Task: estimate the r2SCAN+U result for MoNiCaO6 (P-1, triclinic).
Answer: cell volume (72 atoms) 858.2 Å³